DFT results

| formula | space group | theory | elastic modulus c11 [GPa] | elastic modulus c12 [GPa] | elastic modulus c13 [GPa] | elastic modulus c22 [GPa] | elastic modulus c23 [GPa] | elastic modulus c33 [GPa] |
|---|---|---|---|---|---|---|---|---|
| BaSrLaBiO6 | Pc | DFT (r2SCAN) | 167 | 92.4 | 72.7 | 178 | 66.9 | 164 |